| Crystal | Space group | Method | Remark | Result |
|---|---|---|---|---|
| MgZn3O4 | P3m1 | rigid-ion Morse (force field) | - | volume of the unit cell 187.8 Å³; number of formula units Z 2 |
| LuSc2AlO6 | R3, rhombohedral | mBEEF | doubtful: the cell isn't fully relaxed | volume of the unit cell (hexagonal axes) 343.1 Å³; number of formula units Z 3 |
| SrCaZnP2 | Cmc21, orthorhombic | PBEsol | - | volume of the unit cell 452.3 Å³; number of atoms in the cell 20 |
| Sr2AlIrS5 | Cmcm, orthorhombic | r2SCAN | - | volume of the unit cell (Z = 4) 779.4 Å³ |
| ScBiSe | P4/nmm, tetragonal | PBEsol | - | volume of the unit cell 146.5 Å³; number of formula units Z 2 |
| Al3As2Sb | P63mc, hexagonal | LDA | - | volume of the unit cell (Z = 2) 295.8 Å³; volume per atom 24.65 Å³ |
| SrMgAg | P4/nmm, tetragonal | r2SCAN | - | volume of the unit cell 171.5 Å³; number of formula units Z 2 |
| BaIn2Si2O8 | P-3 | SevenNet-l3i5 (machine-learned potential) | - | volume of the unit cell 227.7 Å³; number of formula units Z 1 |
| Ti2NiGe2 | C2/m, monoclinic | r2SCAN | - | volume of the unit cell 295.0 Å³; number of atoms in the cell 20 |
| ordered AuIn0.5Ga0.5S2 | I-42m, tetragonal | PBEsol | - | volume of the unit cell 358.6 Å³; number of atoms in the cell 16; volume per atom 22.41 Å³ |
| AlIn3N4 | Amm2 | r2SCAN | - | volume of the unit cell 236.7 Å³; number of formula units Z 2 |
| SrZnSbF | P4/nmm | PBEsol | - | volume of the unit cell (Z = 2) 168.5 Å³ |